Calculations on As1 Bi1 Cu1 Rb5 (R3m) with DFT (PBEsol) yield a cell volume (hexagonal axes, Z = 3) of 895.1 Å³.

Calculations on LN-type ZnSnO3 with r2SCAN meta-GGA yield a cell volume (hexagonal axes, 30 atoms) of 335.8 Å³.

With r2SCAN meta-GGA, we obtain for Li8 Nb1 Se6 (R-3) a conventional cell volume (hexagonal axes) of 837.0 Å³ and a number of formula units Z of 3.

Calculations on As1 B2 In1 Sb2 (Imm2) with DFT (PBEsol) yield a cell volume of 249.0 Å³ and a number of formula units Z of 2.